Computed values

Hf2Ti3Sb2 (space group C2/m) / r²SCAN / density of states at the Fermi level 0.50 per eV per atom
Ta2IrGa3 (space group P63/mmc) / r²SCAN / density of states at the Fermi level 0.42 per eV per atom